DFT results

Calculations on trigonal W3Se4Te2 (P-3m1) with DFT (LDA) yield a volume of the conventional unit cell of 191.4 Å³ and a number of atoms in the cell of 9.

Calculations on BiSbTe3 (P2/m) with PBE+D3(BJ) yield a volume of the conventional unit cell (Z = 2) of 326.5 Å³ and a volume per atom of 32.65 Å³.

Calculations on monoclinic NiN4O6 (Pc) with r²SCAN+U+rVV10 yield a unit cell volume (44 atoms) of 580.8 Å³ and a volume per atom of 13.20 Å³.

Calculations on orthorhombic Zn2SiO5 (Imm2) with DFT-r2SCAN yield a unit cell volume of 433.9 Å³, a number of formula units Z of 4 and a volume per atom of 13.56 Å³.

With DFT-r2SCAN, we obtain for Mn2Fe3Al4 (P-3m1) a cell volume V (Z = 1) of 117.7 Å³.

With DFT-r2SCAN, we obtain for hexagonal Sn2Mg6Sr3Si3 (P63/m) a unit cell volume of 707.0 Å³ and a number of formula units Z of 2.

Calculations on orthorhombic Bi2TeO6 (Aea2) with DFT-HSE06 yield a unit cell volume of 487.1 Å³ and a number of atoms in the cell of 36.

Calculations on trigonal Ni2Ra3H12 (P-3m1) with DFT-r2SCAN yield a unit cell volume (Z = 1) of 229.8 Å³.

With DFT-r2SCAN, we obtain for cubic AlIrNb6 (Pm-3) a unit cell volume (8 atoms) of 137.4 Å³.

With DFT-PBEsol, we obtain for tetragonal ZrBi2Ag2O4Se2 (I4/mmm) a volume of the unit cell (Z = 2) of 356.5 Å³.

Calculations on BeHg3S4 (P-43m) with rSCAN yield a cell volume V of 180.3 Å³ and a number of formula units Z of 1.

With DFT-r2SCAN, we obtain for monoclinic Cu6PtPd5 (C2/m) a unit-cell volume of 321.8 Å³ and a number of atoms in the cell of 24.

Calculations on Sr2PdH4 (Cmc21) with DFT-r2SCAN yield a cell volume of 438.2 Å³, a number of formula units Z of 4 and a volume per atom of 15.65 Å³.

Calculations on hexagonal Ga2Cu4Zr3 (P-62m) with DFT-PBEsol yield a unit cell volume (Z = 1) of 140.9 Å³.

Calculations on monoclinic phosphorus(V) chloride (C2/m) with r²SCAN+rVV10 yield a conventional cell volume of 891.7 Å³ and a number of formula units Z of 6.

With DFT-PBEsol, we obtain for TiV2Si2C5 (P3m1) a volume of the conventional unit cell of 111.5 Å³ and a number of formula units Z of 1.